Simulation summary

tetragonal Pd3Al intermetallic (space group I4/mcm) by DFT-r2SCAN -> shear modulus G 49.3 GPa, Young's modulus (Y) 135 GPa, Poisson's coefficient ν 0.37, calculated density 9.88 g/cm³, hydrostatic bulk modulus 175 GPa, universal anisotropy factor AU 1.2
orthorhombic Pd2GeAs (space group Pmc2_1) by DFT-r2SCAN -> shear modulus G 37.5 GPa, Young's modulus (Y) 102 GPa, Poisson's coefficient ν 0.36, calculated density 8.97 g/cm³, hydrostatic bulk modulus 124 GPa, universal anisotropy factor AU 0.83